GdAl0.125Ga0.875O3 [Pnma], configurationally random alloy by r2SCAN meta-GGA -> average magnitude of the local Gd spin moment (atomic spheres) 6.86 μB
Bi2Fe2.5Al1.5O9 [Pbam], configurationally random alloy by r2SCAN+U -> average magnitude of the local Fe spin moment (atomic spheres) 3.80 μB, average magnitude of the local O spin moment (atomic spheres) 0.06 μB
Sr0.125Ca0.875V3O7 [Pnma], configurationally random alloy by r2SCAN+U -> average magnitude of the local V spin moment (atomic spheres) 0.70 μB
Gd0.75Ca0.25TiO3 [Pnma], random alloy by r2SCAN+U -> average magnitude of the local Gd spin moment (atomic spheres) 6.83 μB, average magnitude of the local Ti spin moment (atomic spheres) 0.50 μB
Sr2V0.5Fe0.5O4 [I4/mmm], random alloy by r2SCAN+U -> average magnitude of the local Fe spin moment (atomic spheres) 3.85 μB
Cu2VAsO7 [C2/c], configurationally random alloy by r2SCAN meta-GGA -> average magnitude of the local Cu spin moment (atomic spheres) 0.68 μB